DFT results

With PBEsol+DMFT, we obtain for Ru3Cu2Ag (space group P3m1) a maximum PM-phase persistent d-shell moment of 0.388 Bohr magnetons, a maximum equal-time d-shell moment of 1.603 Bohr magnetons and a quasi-particle mass in units of the bare band mass of 1.293.

Calculations on ScCrF5 (space group P4/nmm) with r2SCAN+U yield a formation enthalpy of -3.4 eV atom⁻¹.